First-principles data

MnSTe in F-43m; HISS; unit cell volume (Z = 16) 881.1 Å³; volume per atom 18.36 Å³
ordered AlP0.5As0.5 in Pmn21; GGA-PBE; unit cell volume 177.7 Å³; number of atoms in the cell 8